Sr2LuRuO6 [P21/c] by r2SCAN meta-GGA -> per-axis rms displacement of Sr atoms from equilibrium at 0 K 0.042 Å, per-axis rms displacement of Lu atoms from equilibrium at 0 K 0.028 Å, per-axis rms displacement of Ru atoms from equilibrium at 0 K 0.029 Å, per-axis rms displacement of O atoms from equilibrium at 0 K 0.059 Å
SrSe₂O₅ [P1̄] by r2SCAN meta-GGA -> per-axis rms displacement of Sr atoms from equilibrium at 0 K 0.042 Å, per-axis rms displacement of Se atoms from equilibrium at 0 K 0.042 Å, per-axis rms displacement of O atoms from equilibrium at 0 K 0.066 Å
CaLa2PdO6 [P21/c] by r2SCAN meta-GGA -> per-axis rms displacement of Ca atoms from equilibrium at 0 K 0.043 Å, per-axis rms displacement of La atoms from equilibrium at 0 K 0.034 Å, per-axis rms displacement of Pd atoms from equilibrium at 0 K 0.029 Å, per-axis rms displacement of O atoms from equilibrium at 0 K 0.059 Å
NaBaBi [P6̄2m] by r²SCAN+rVV10 -> per-axis rms displacement of Na atoms from equilibrium at 0 K 0.075 Å, per-axis rms displacement of Ba atoms from equilibrium at 0 K 0.043 Å, per-axis rms displacement of Bi atoms from equilibrium at 0 K 0.038 Å
Sc₂CrVO₆ [R3] by r²SCAN+U -> per-axis rms displacement of Sc atoms from equilibrium at 0 K 0.040 Å, per-axis rms displacement of Cr atoms from equilibrium at 0 K 0.036 Å, per-axis rms displacement of V atoms from equilibrium at 0 K 0.037 Å, per-axis rms displacement of O atoms from equilibrium at 0 K 0.053 Å
CaS₃O₁₀ [P2₁/c] by r2SCAN meta-GGA -> per-axis rms displacement of Ca atoms from equilibrium at 0 K 0.052 Å, per-axis rms displacement of S atoms from equilibrium at 0 K 0.046 Å, per-axis rms displacement of O atoms from equilibrium at 0 K 0.069 Å
MgHgZn2S4 [I-42m] by r2SCAN meta-GGA -> per-axis rms displacement of Mg atoms from equilibrium at 0 K 0.059 Å, per-axis rms displacement of Hg atoms from equilibrium at 0 K 0.043 Å, per-axis rms displacement of Zn atoms from equilibrium at 0 K 0.049 Å, per-axis rms displacement of S atoms from equilibrium at 0 K 0.051 Å
Al₂O₃ [C2/m] by r2SCAN meta-GGA -> per-axis rms displacement of Al atoms from equilibrium at 0 K 0.042 Å, per-axis rms displacement of O atoms from equilibrium at 0 K 0.049 Å
Ba2CuIrO6 [I4/m] by r2SCAN meta-GGA -> per-axis rms displacement of Ba atoms from equilibrium at 0 K 0.036 Å, per-axis rms displacement of Cu atoms from equilibrium at 0 K 0.042 Å, per-axis rms displacement of Ir atoms from equilibrium at 0 K 0.026 Å, per-axis rms displacement of O atoms from equilibrium at 0 K 0.061 Å
Mg2Ni2Ta2O9 [P-3c1] by r²SCAN+U -> per-axis rms displacement of Mg atoms from equilibrium at 0 K 0.049 Å, per-axis rms displacement of Ni atoms from equilibrium at 0 K 0.039 Å, per-axis rms displacement of Ta atoms from equilibrium at 0 K 0.027 Å, per-axis rms displacement of O atoms from equilibrium at 0 K 0.052 Å
half-Heusler NbIrSn by r2SCAN meta-GGA -> per-axis rms displacement of Nb atoms from equilibrium at 0 K 0.032 Å, per-axis rms displacement of Ir atoms from equilibrium at 0 K 0.027 Å, per-axis rms displacement of Sn atoms from equilibrium at 0 K 0.032 Å
Er₂SiO₄Se [Pbcm] by r2SCAN meta-GGA -> per-axis rms displacement of Er atoms from equilibrium at 0 K 0.032 Å, per-axis rms displacement of Si atoms from equilibrium at 0 K 0.039 Å, per-axis rms displacement of O atoms from equilibrium at 0 K 0.053 Å, per-axis rms displacement of Se atoms from equilibrium at 0 K 0.041 Å
SrCa2S3 [Immm] by r2SCAN meta-GGA -> per-axis rms displacement of Sr atoms from equilibrium at 0 K 0.041 Å, per-axis rms displacement of Ca atoms from equilibrium at 0 K 0.051 Å, per-axis rms displacement of S atoms from equilibrium at 0 K 0.053 Å
Nd₂O₂S [P3̄m1] by r2SCAN meta-GGA -> per-axis rms displacement of Nd atoms from equilibrium at 0 K 0.031 Å, per-axis rms displacement of O atoms from equilibrium at 0 K 0.055 Å, per-axis rms displacement of S atoms from equilibrium at 0 K 0.049 Å
Cu₂MgF₆ [Pnnm] by r2SCAN meta-GGA -> per-axis rms displacement of Cu atoms from equilibrium at 0 K 0.043 Å, per-axis rms displacement of Mg atoms from equilibrium at 0 K 0.052 Å, per-axis rms displacement of F atoms from equilibrium at 0 K 0.062 Å
Ru₂Al₃ [I4/mmm] by r2SCAN meta-GGA -> per-axis rms displacement of Ru atoms from equilibrium at 0 K 0.032 Å, per-axis rms displacement of Al atoms from equilibrium at 0 K 0.047 Å
AlNbO₄ [Pbcn] by r2SCAN meta-GGA -> per-axis rms displacement of Al atoms from equilibrium at 0 K 0.043 Å, per-axis rms displacement of Nb atoms from equilibrium at 0 K 0.032 Å, per-axis rms displacement of O atoms from equilibrium at 0 K 0.051 Å
BaSrTe2 [P4/mmm] by r²SCAN+rVV10 -> per-axis rms displacement of Ba atoms from equilibrium at 0 K 0.040 Å, per-axis rms displacement of Sr atoms from equilibrium at 0 K 0.048 Å, per-axis rms displacement of Te atoms from equilibrium at 0 K 0.042 Å
Sm₃Si₆N₁₁ [P4bm] by r2SCAN meta-GGA -> per-axis rms displacement of Sm atoms from equilibrium at 0 K 0.031 Å, per-axis rms displacement of Si atoms from equilibrium at 0 K 0.038 Å, per-axis rms displacement of N atoms from equilibrium at 0 K 0.052 Å
PdPtS₂ [Pmmm] by r2SCAN meta-GGA -> per-axis rms displacement of Pd atoms from equilibrium at 0 K 0.036 Å, per-axis rms displacement of Pt atoms from equilibrium at 0 K 0.031 Å, per-axis rms displacement of S atoms from equilibrium at 0 K 0.043 Å
YAgSeS [P2₁] by r2SCAN meta-GGA -> per-axis rms displacement of Ag atoms from equilibrium at 0 K 0.052 Å, per-axis rms displacement of Y atoms from equilibrium at 0 K 0.042 Å, per-axis rms displacement of Se atoms from equilibrium at 0 K 0.043 Å, per-axis rms displacement of S atoms from equilibrium at 0 K 0.053 Å
CaHfWO₆ [P3̄1c] by r2SCAN meta-GGA -> per-axis rms displacement of Ca atoms from equilibrium at 0 K 0.050 Å, per-axis rms displacement of Hf atoms from equilibrium at 0 K 0.032 Å, per-axis rms displacement of W atoms from equilibrium at 0 K 0.029 Å, per-axis rms displacement of O atoms from equilibrium at 0 K 0.055 Å
Gd(OH)₂Cl [P2₁/m] by r2SCAN meta-GGA -> per-axis rms displacement of Gd atoms from equilibrium at 0 K 0.034 Å, per-axis rms displacement of O atoms from equilibrium at 0 K 0.059 Å, per-axis rms displacement of H atoms from equilibrium at 0 K 0.141 Å, per-axis rms displacement of Cl atoms from equilibrium at 0 K 0.058 Å
Rb₂Ni₃S₄ [Fmmm] by r2SCAN meta-GGA -> per-axis rms displacement of Rb atoms from equilibrium at 0 K 0.054 Å, per-axis rms displacement of Ni atoms from equilibrium at 0 K 0.045 Å, per-axis rms displacement of S atoms from equilibrium at 0 K 0.053 Å
YTe₂ [P4/nmm] by r²SCAN+rVV10 -> per-axis rms displacement of Y atoms from equilibrium at 0 K 0.045 Å, per-axis rms displacement of Te atoms from equilibrium at 0 K 0.042 Å
LuPt₂Si₂ [P4/nmm] by r2SCAN meta-GGA -> per-axis rms displacement of Lu atoms from equilibrium at 0 K 0.035 Å, per-axis rms displacement of Pt atoms from equilibrium at 0 K 0.032 Å, per-axis rms displacement of Si atoms from equilibrium at 0 K 0.047 Å